DFT results

CoCaSrF7 (Pnma) | r²SCAN+U | cell volume (40 atoms): 569.6 Å³
rhombohedral Bi2Se3 | PET-OMat-S+D3(BJ) (machine-learned potential) | cell volume (hexagonal axes, Z = 3): 425.2 Å³